Calculations on TiCo3Ga2 [P4/mmm] with DFT (r2SCAN) yield an imaginary part of the interband dielectric function at 3 eV of 21 and an imaginary part of the interband dielectric function at 5 eV of 11.
Calculations on Zr3RhAl3 [Cmcm] with DFT (r2SCAN) yield an imaginary part of the interband dielectric function at 3 eV of 12 and an imaginary part of the interband dielectric function at 5 eV of 8.9.
With DFT (r2SCAN), we obtain for CoRh2Zn [P4/mmm] an imaginary part of the interband dielectric function at 3 eV of 13 and an imaginary part of the interband dielectric function at 5 eV of 5.4.
Calculations on CaAu2Zn2Ga2 [R-3m] with DFT (r2SCAN) yield an imaginary part of the interband dielectric function at 3 eV of 9.9 and an imaginary part of the interband dielectric function at 5 eV of 4.9.
Calculations on V8C3N2 [C2/m] with DFT (r2SCAN) yield an imaginary part of the interband dielectric function at 3 eV of 15 and an imaginary part of the interband dielectric function at 5 eV of 10.
Calculations on La6Rh2PtN [R3] with DFT (r2SCAN) yield an imaginary part of the interband dielectric function at 3 eV of 12 and an imaginary part of the interband dielectric function at 5 eV of 7.4.
With DFT (r2SCAN), we obtain for Ca4In2Sn5 [P2/m] an imaginary part of the interband dielectric function at 3 eV of 9.7 and an imaginary part of the interband dielectric function at 5 eV of 5.2.
Calculations on Sc7Pd2TeSe [Imm2] with DFT (r2SCAN) yield an imaginary part of the interband dielectric function at 3 eV of 8.1 and an imaginary part of the interband dielectric function at 5 eV of 6.8.
Calculations on Ba2RhGa2 [C2/m] with DFT (r2SCAN) yield an imaginary part of the interband dielectric function at 0.5 eV of 64, an imaginary part of the interband dielectric function at 0.75 eV of 40, an imaginary part of the interband dielectric function at 1 eV of 27, an imaginary part of the interband dielectric function at 1.25 eV of 23, an imaginary part of the interband dielectric function at 1.5 eV of 20 and an imaginary part of the interband dielectric function at 2 eV of 14.
With DFT (r2SCAN), we obtain for YMg2Pd3 [P4/mmm] an imaginary part of the interband dielectric function at 3 eV of 6.1 and an imaginary part of the interband dielectric function at 5 eV of 5.1.
Calculations on Sc6NiRu5 [Immm] with DFT (r2SCAN) yield an imaginary part of the interband dielectric function at 3 eV of 12 and an imaginary part of the interband dielectric function at 5 eV of 13.
Calculations on ScNi3C [Pm-3m] with DFT (r2SCAN) yield an imaginary part of the interband dielectric function at 0.5 eV of 75, an imaginary part of the interband dielectric function at 0.75 eV of 26, an imaginary part of the interband dielectric function at 1 eV of 17, an imaginary part of the interband dielectric function at 1.25 eV of 14, an imaginary part of the interband dielectric function at 1.5 eV of 11 and an imaginary part of the interband dielectric function at 2 eV of 13.
With DFT (r2SCAN), we obtain for Ta5Ru6Ge [Immm] an imaginary part of the interband dielectric function at 0.5 eV of 41, an imaginary part of the interband dielectric function at 0.75 eV of 26, an imaginary part of the interband dielectric function at 1 eV of 28, an imaginary part of the interband dielectric function at 1.25 eV of 33, an imaginary part of the interband dielectric function at 1.5 eV of 30 and an imaginary part of the interband dielectric function at 2 eV of 29.
Calculations on La4Pd12Si [Im-3m] with DFT (r2SCAN) yield an imaginary part of the interband dielectric function at 3 eV of 17 and an imaginary part of the interband dielectric function at 5 eV of 9.5.
With DFT (r2SCAN), we obtain for Sc5GeSe5 [C2/m] an imaginary part of the interband dielectric function at 3 eV of 8.8 and an imaginary part of the interband dielectric function at 5 eV of 7.3.
With DFT (r2SCAN), we obtain for CaY3Si8 [P-4m2] an imaginary part of the interband dielectric function at 0.5 eV of 67, an imaginary part of the interband dielectric function at 0.75 eV of 36, an imaginary part of the interband dielectric function at 1 eV of 29, an imaginary part of the interband dielectric function at 1.25 eV of 27, an imaginary part of the interband dielectric function at 1.5 eV of 24 and an imaginary part of the interband dielectric function at 2 eV of 21.